We ran DFT-r2SCAN on ScNi5Ge2 in Immm and found that its unscreened Drude ħω_p is 3.11 eV, its lowest principal unscreened plasma frequency is 2.91 eV, its lowest bulk plasmon energy is 17.37 eV, its −ε′/ε″ (633 nm) is 0.45, its total solar absorptance of an opaque surface is 39 % and its light transmittance τv of a 10 nm layer is 30 %.